According to r2SCAN+rVV10 with HSE06 band edges, Fm-3m Ag(111) on Fm-3m MnS(100) (remark: this method failed a lab check: a barrier's change between two metals on one substrate) has an electron Schottky barrier of 1.40 eV and a hole Schottky barrier of 1.42 eV.
According to BLYP, delafossite AgInO2 (R-3m) (-3% uniaxial strain along [11-20]) has a ΔE vs. the undeformed cell of 5.941 meV per atom and a uniaxial stress σ (positive in tension) of -3.811 GPa.
At the DFT-r2SCAN level, uranium titanium niobium oxide (UTiNb₂O₁₀) (Fddd) shows a static dielectric constant of 37.
At the DFT-r2SCAN level, Sr2Ir2Sn (C2/c) shows an elastic stiffness C11 of 142 GPa, an elastic stiffness C12 of 52.3 GPa, an elastic stiffness C13 of 72.1 GPa, an elastic stiffness C22 of 97.0 GPa, an elastic stiffness C23 of 52.1 GPa and an elastic stiffness C33 of 136 GPa.
At the r2SCAN+rVV10 level, iron niobium telluride (Fe₂NbTe₃) (P2₁/m) shows an average volume per atom of 24 Å³ per atom.
At the DFT-r2SCAN level, Cu₂GeSTe₂ (100) (Imm2) (thickness t = 8.3 Å) shows an average DOS within approximately ±0.2 eV of the Fermi level of 0.548 states/eV per atom.
According to r2SCAN+U, Cu2TiV3(PO4)6 (P1) has a degree of spin polarization of the current of 100 %.
According to DFT-HSE06, Gd₅As₂O₁₀I (C2/m) has a computed electronic band gap of 4.0 eV.
According to r2SCAN+rVV10, corundum-type Mg₄Ta₂O₉ (P-3c1) has a maximum directional lattice thermal conductivity at 300 K from the Boltzmann transport equation with r2SCAN of 9.19 W/m·K.
At the DFT-r2SCAN level, sodium samarium bismuth sulfide (Na₃Sm₂BiS₆) (C2/m) shows a 5d-projected electron count per Sm site in the occupied bands of 1.8, a 6s-projected electron count per Bi site in the occupied bands of 2.0, a Bi 6s-band center vs. VBM (occupied states) of -9.38 eV, a 6p-projected electron count per Bi site in the occupied bands of 2.1, a 3p-projected electron count per S site in the occupied bands of 4.9 and a S 3p-band center vs. VBM (occupied states) of -1.56 eV.
According to r2SCAN+D3(BJ), BaMgIn₂ intermetallic (Fm-3m) has an average volume per atom of 29 Å³ per atom.
According to DFT-r2SCAN, Sc₄PdGa intermetallic (Cm) has a 3d-projected electron count per Sc site in the occupied bands of 1.8, an E_F-referenced center of mass of the occupied Sc 3d partial DOS of -1.28 eV, a 4d-projected electron count per Pd site in the occupied bands of 9.2, an E_F-referenced center of mass of the occupied Pd 4d partial DOS of -3.74 eV, a 4s-projected electron count per Ga site in the occupied bands of 1.3 and an E_F-referenced center of mass of the occupied Ga 4s partial DOS of -6.35 eV.